DFT results

Q: What does PET-OMat-S (machine-learned potential) give for CoAu2Ga2 [P3m1]?
A: The cell volume is 85.72 Å³, the number of atoms in the cell is 5 and the volume per atom is 17.14 Å³.

Task: estimate the r²SCAN+D3(BJ) result for MoNbS4 [P-6m2].
Answer: cell volume (Z = 1) 111.9 Å³

Task: estimate the PET-OMat-S (machine-learned potential) result for Ca3Ga8 [Immm].
Answer: cell volume (22 atoms) 487.6 Å³

Task: estimate the r2SCAN result for HfNiCuSi2 [I-4m2].
Answer: cell volume 136.4 Å³ and number of atoms in the cell 10

Task: estimate the PBEsol result for HgZnTe2 [P3m1].
Answer: cell volume (4 atoms) 125.1 Å³ and volume per atom 31.28 Å³

Q: What does PET-OMAD-S (machine-learned potential) give for chalcopyrite copper indium telluride?
A: The cell volume is 475.9 Å³ and the number of formula units Z is 4.

Task: estimate the HSEsol result for AgGaSnSe4 [I-4].
Answer: cell volume (Z = 2) 369.6 Å³

Q: What does PET-OMat-S (machine-learned potential) give for BaTaTe3 [P63/mmc]?
A: The cell volume (Z = 2) is 334.6 Å³ and the volume per atom is 33.46 Å³.

Q: What does r²SCANh give for Cu16Mo8O31S [P1]?
A: The cell volume is 810.9 Å³, the number of atoms in the cell is 56 and the volume per atom is 14.48 Å³.

Task: estimate the r2SCAN result for Ti2AuC MAX phase.
Answer: cell volume (Z = 2) 110.7 Å³

Q: What does PET-MAD-S 1.6 (machine-learned potential) give for Mg2LiCuV2O8 [Amm2]?
A: The cell volume is 303.6 Å³, the number of formula units Z is 2 and the volume per atom is 10.84 Å³.

Q: What does r2SCAN give for AlBPSb [P3m1]?
A: The cell volume (4 atoms) is 78.11 Å³ and the volume per atom is 19.53 Å³.